1. TiV4Si3 [I4/mcm]: r2SCAN + spin-orbit coupling orbital magnetic moment of vanadium with spins along c -0.009 Bohr magnetons, mL(V) with spins along the a direction -0.009 Bohr magnetons